Computed values

At the r2SCAN level, Ir8Pd3Hg3CdGa3Al6 [P4mm] shows a shear modulus G of 75 GPa and a Young's modulus (Y) of 195 GPa.
At the HSE12 level, LaYGaIn [F-43m] shows a bulk modulus B0 of 58 GPa.
At the r2SCAN level, Hf4Mn [I4/m] shows a hafnium 5d density of states at the Fermi energy per eV per hafnium atom of 0.77 and a manganese 3d density of states at the Fermi energy per eV per manganese atom of 0.38.
At the r2SCAN level, palladium-site hafnium in pyrite-type PdN2 [Pa-3] (sublattice concentration 1/8) (remark: doubtful) shows a volumetric strain based on volume per atom of -4.738 %.
According to r2SCAN, Cs2LiWAsSe3 [Cc] has an average volume per atom of 35.1 Å³ per atom.
At the r2SCAN level, La2AgZn3Ge4 [P-4m2] shows an ε2 at 3 eV excluding the intraband (Drude) term of 17 and an ε2 at 5 eV excluding the intraband (Drude) term of 7.5.
According to r²SCAN+rVV10, BaMnSe2 [P21/c] (T = 300 K) has a lattice contribution to the thermal conductivity of 1.5 W/mK, a kL (no isotope scattering) of 1.6 W/mK, a polycrystalline lattice thermal conductivity (100 nm grain size) of 1.2 W/mK, a lattice thermal diffusivity (D_lat) of 1.2 mm²/s, a volumetric heat capacity at constant volume of 1.29 MJ/(m³ K) and a specific-heat-weighted anharmonic phonon linewidth in percent of frequency of 2.1.
According to HSE06, Cs2CO3 [P63/mmc] has a theoretical minimum direct band gap of 4.89 eV and a theoretical energy gap including spin-orbit interaction of 4.89 eV.
According to PBEsol, KLi2F3 [Immm] (+1.6% (010) biaxial strain) (remark: without LO-TO splitting) has an ω_max(Γ) of 445 1/cm.
At the r2SCAN level, the oxygen-vacancy pair (O_F–Va_Ca) in cubic CaF2 (remark: the host may rearrange around O_F–v_Ca(-1); O_F–v_Ca can rearrange into a lower defect; the host may rearrange around O_F(+1)) shows a pair binding energy ((O_F-Va_Ca)¹⁻ from O_F¹⁺ + Va_Ca²⁻, energy cost of separating the pair) of 1.79 eV.
At the DD-RSH-CAM level, a vacant oxygen site in SrV2O6 [C2/m] (Wyckoff 4i, at 0.02 0 0.68 in direct coordinates) (remark: further charges may be stable; The perfect crystal gains by a distortion that a defect or a carrier set off in another calculation, so it is probably unstable at 0 K, and these numbers are for the undistorted form) shows a (2+/1+) level relative to the valence band maximum of 1.90 eV, a (2+/1+) level's depth below the conduction band minimum of 3.40 eV, a (1+/0) level relative to the valence band maximum of 5.18 eV and a (1+/0) level's depth below the conduction band minimum of 0.13 eV.
According to rev-vdW-DF2+U, rhenium-site niobium in SrReO3 [C2/m] (sublattice concentration 1/6) has a net spin magnetic moment per cell of 1.998 μ_B and a highest spin moment of any atom of 1.035 μ_B.